Simulation summary

Compound  Space group  Theory  Result  measured
La4CoRh  C2/m  r²SCAN  E above hull 62 meV per atom; cohesive energy 4.60 eV per atom; DOS(E_F) 0.92 per eV per atom; unenhanced Sommerfeld coefficient γ 13.02 mJ/(mol K²); calculated density 6.41 g/cm^3  -
tetragonal Sc2Co2Cu  P4/mbm, #127  r²SCAN  E above hull 174 meV per atom; cohesive energy 4.39 eV per atom; DOS(E_F) 0.65 per eV per atom; unenhanced Sommerfeld coefficient γ 7.60 mJ/(mol K²); calculated density 5.83 g/cm^3  -
hexagonal Sc5InGa3  P63/mcm, #193  r²SCAN  E above hull 74 meV per atom; cohesive energy 4.01 eV per atom; DOS(E_F) 0.72 per eV per atom; unenhanced Sommerfeld coefficient γ 15.21 mJ/(mol K²); calculated density 4.96 g/cm^3  -
tetragonal NbPd3Zn2  P4/mmm, #123  r²SCAN  E above hull 6 meV per atom; cohesive energy 4.12 eV per atom; DOS(E_F) 0.40 per eV per atom; unenhanced Sommerfeld coefficient γ 5.58 mJ/(mol K²); calculated density 10.27 g/cm^3  -
monoclinic HfNbTe4  P2/m, #10  r2SCAN+rVV10  E above hull 48 meV per atom; cohesive energy 4.63 eV per atom; DOS(E_F) 0.42 per eV per atom; unenhanced Sommerfeld coefficient γ 5.88 mJ/(mol K²); calculated density 7.54 g/cm^3; formation energy E_f calculated with spin–orbit coupling (SOC) -0.713 eV per atom  -
monoclinic Zr2Ti4Co3C3  C2/c, #15  r²SCAN  E above hull 120 meV per atom; cohesive energy 6.18 eV per atom; DOS(E_F) 0.51 per eV per atom; unenhanced Sommerfeld coefficient γ 14.3 mJ/(mol K²); calculated density 6.20 g/cm^3  -
tetragonal La2MgPt3Al4  P-4m2, #115  r²SCAN  E above hull 54 meV per atom; cohesive energy 5.08 eV per atom; DOS(E_F) 0.62 per eV per atom; unenhanced Sommerfeld coefficient γ 14.6 mJ/(mol K²); calculated density 8.16 g/cm^3; formation energy E_f calculated with spin–orbit coupling (SOC) -0.978 eV per atom  -
monoclinic Fe3CoAs8  P2/m, #10  r²SCAN  E above hull 6 meV per atom; cohesive energy 3.65 eV per atom; DOS(E_F) 0.12 per eV per atom; unenhanced Sommerfeld coefficient γ 3.5 mJ/(mol K²); calculated density 7.48 g/cm^3  -
Y4Au3Si  Pmm2  r²SCAN  E above hull 32 meV per atom; cohesive energy 4.84 eV per atom; DOS(E_F) 0.56 per eV per atom; unenhanced Sommerfeld coefficient γ 10.56 mJ/(mol K²); calculated density 8.55 g/cm^3; formation energy E_f calculated with spin–orbit coupling (SOC) -0.946 eV per atom  -
cubic NbFe4Sn  F-43m, #216  r²SCAN  E above hull 17 meV per atom; cohesive energy 4.76 eV per atom; DOS(E_F) 0.22 per eV per atom; unenhanced Sommerfeld coefficient γ 3.12 mJ/(mol K²); calculated density 8.53 g/cm^3; formation energy E_f calculated with spin–orbit coupling (SOC) -0.038 eV per atom  -
V3Co2Pt3  Pmmm  r²SCAN  E above hull 141 meV per atom; cohesive energy 5.43 eV per atom; DOS(E_F) 0.71 per eV per atom; unenhanced Sommerfeld coefficient γ 13.36 mJ/(mol K²); calculated density 13.37 g/cm^3; formation energy E_f calculated with spin–orbit coupling (SOC) -0.367 eV per atom  -
tetragonal Fe8Ni  I4/mmm, #139  r²SCAN  E above hull 0.0 meV per atom; cohesive energy 4.71 eV per atom; DOS(E_F) 0.41 per eV per atom; unenhanced Sommerfeld coefficient γ 8.64 mJ/(mol K²); calculated density 8.02 g/cm^3  -
tetragonal Y2Pd5Au  I4/mmm, #139  r²SCAN  E above hull 7 meV per atom; cohesive energy 4.92 eV per atom; DOS(E_F) 0.18 per eV per atom; unenhanced Sommerfeld coefficient γ 3.36 mJ/(mol K²); calculated density 10.79 g/cm^3; formation energy E_f calculated with spin–orbit coupling (SOC) -0.900 eV per atom  -
MnCu7Al4  P-1  r²SCAN  E above hull 67 meV per atom; cohesive energy 3.91 eV per atom; DOS(E_F) 0.29 per eV per atom; unenhanced Sommerfeld coefficient γ 8.2 mJ/(mol K²); calculated density 6.63 g/cm^3  -
tetragonal Mg6NiRh2  P42/mnm, #136  r²SCAN  E above hull 33 meV per atom; cohesive energy 3.16 eV per atom; DOS(E_F) 0.49 per eV per atom; unenhanced Sommerfeld coefficient γ 10.53 mJ/(mol K²); calculated density 4.60 g/cm^3  -
Cu7Ag  Fm-3m  r²SCAN  E above hull 71 meV per atom; cohesive energy 3.70 eV per atom; DOS(E_F) 0.28 per eV per atom; unenhanced Sommerfeld coefficient γ 5.20 mJ/(mol K²); calculated density 9.38 g/cm^3  -
Th2CuC2  I4/mmm  r²SCAN  E above hull 0.0 meV per atom; cohesive energy 6.58 eV per atom; DOS(E_F) 0.46 per eV per atom; unenhanced Sommerfeld coefficient γ 5.45 mJ/(mol K²); calculated density 10.21 g/cm^3; formation energy E_f calculated with spin–orbit coupling (SOC) -0.382 eV per atom  -
hexagonal Sc10RuAl3  P63/mmc, #194  r²SCAN  E above hull 6 meV per atom; cohesive energy 4.45 eV per atom; DOS(E_F) 0.73 per eV per atom; unenhanced Sommerfeld coefficient γ 24.2 mJ/(mol K²); calculated density 3.43 g/cm^3  -
orthorhombic La4Ni3Ge12  Pmm2, #25  r²SCAN  E above hull 37 meV per atom; cohesive energy 4.61 eV per atom; DOS(E_F) 0.29 per eV per atom; unenhanced Sommerfeld coefficient γ 12.9 mJ/(mol K²); calculated density 6.92 g/cm^3  -
orthorhombic Cu2RhS4  Imma, #74  r²SCAN  E above hull 74 meV per atom; cohesive energy 3.92 eV per atom; DOS(E_F) 0.81 per eV per atom; unenhanced Sommerfeld coefficient γ 13.44 mJ/(mol K²); calculated density 5.09 g/cm^3  -
NaTl3Tc2O8  C2/m  r²SCAN  E above hull 16 meV per atom; cohesive energy 4.43 eV per atom; DOS(E_F) 0.13 per eV per atom; unenhanced Sommerfeld coefficient γ 4.3 mJ/(mol K²); calculated density 6.47 g/cm^3; formation energy E_f calculated with spin–orbit coupling (SOC) -1.352 eV per atom  -
Ba5Ag4Zn  P4/mmm  r²SCAN  E above hull 40 meV per atom; cohesive energy 2.53 eV per atom; DOS(E_F) 0.91 per eV per atom; unenhanced Sommerfeld coefficient γ 21.4 mJ/(mol K²); calculated density 5.79 g/cm^3  -
orthorhombic LaAtBr  Cmcm, #63  r2SCAN+rVV10  E above hull 32 meV per atom; DOS(E_F) 0.34 per eV per atom; unenhanced Sommerfeld coefficient γ 2.40 mJ/(mol K²); calculated density 6.69 g/cm^3; formation energy E_f calculated with spin–orbit coupling (SOC) -1.636 eV per atom  -
tetragonal CaNbPd6  P4/mmm, #123  r²SCAN  E above hull 0.0 meV per atom; cohesive energy 4.67 eV per atom; DOS(E_F) 0.21 per eV per atom; unenhanced Sommerfeld coefficient γ 4.00 mJ/(mol K²); calculated density 9.94 g/cm^3  -
tetragonal NbRh3Ga2  P4/mmm, #123  r²SCAN  E above hull 13 meV per atom; cohesive energy 5.43 eV per atom; DOS(E_F) 0.32 per eV per atom; unenhanced Sommerfeld coefficient γ 4.56 mJ/(mol K²); calculated density 10.54 g/cm^3  -
Sm-type yttrium (Y)  R-3m, #166  r²SCAN  E above hull 4 meV per atom; cohesive energy 4.12 eV per atom; DOS(E_F) 0.78 per eV per atom; unenhanced Sommerfeld coefficient γ 1.83 mJ/(mol K²); calculated density 4.41 g/cm^3  Y (P63/mmc): density = 4.47 g/cm³; Y (hcp, P63/mmc): cohesive energy = 421.3 kJ/mol (sublimation enthalpy at 298 K); Y (α, P63/mmc): Sommerfeld coefficient = 7.878 mJ/(mol K²)
triclinic RbBaFe2Br8  P-1, #2  r2SCAN+U+rVV10  E above hull 84 meV per atom; DOS(E_F) 0.63 per eV per atom; unenhanced Sommerfeld coefficient γ 17.9 mJ/(mol K²); calculated density 4.08 g/cm^3  -
orthorhombic La2Rh3  Cmce, #64  r²SCAN  E above hull 79 meV per atom; cohesive energy 5.52 eV per atom; DOS(E_F) 0.90 per eV per atom; unenhanced Sommerfeld coefficient γ 10.60 mJ/(mol K²); calculated density 9.16 g/cm^3  -
cubic ScMg2Pt  F-43m, #216  r²SCAN  E above hull 75 meV per atom; cohesive energy 3.92 eV per atom; DOS(E_F) 0.68 per eV per atom; unenhanced Sommerfeld coefficient γ 6.44 mJ/(mol K²); calculated density 6.59 g/cm^3; formation energy E_f calculated with spin–orbit coupling (SOC) -0.633 eV per atom  -
Co5Ge7  I4mm  r²SCAN  E above hull 34 meV per atom; cohesive energy 4.29 eV per atom; DOS(E_F) 0.30 per eV per atom; unenhanced Sommerfeld coefficient γ 8.5 mJ/(mol K²); calculated density 8.16 g/cm^3  -
hexagonal MgMoB4  P6/mmm, #191  r²SCAN  E above hull 33 meV per atom; cohesive energy 5.67 eV per atom; DOS(E_F) 0.16 per eV per atom; unenhanced Sommerfeld coefficient γ 2.28 mJ/(mol K²); calculated density 5.00 g/cm^3  -
rhombohedral Pd4Cu2Ag  R-3m, #166  r²SCAN  E above hull 39 meV per atom; cohesive energy 3.92 eV per atom; DOS(E_F) 0.73 per eV per atom; unenhanced Sommerfeld coefficient γ 11.97 mJ/(mol K²); calculated density 10.9 g/cm^3  -